Simulation summary

## Li4InOsO6 [C2]
r2SCAN results
unit-cell volume (24 atoms): 235.4 Å³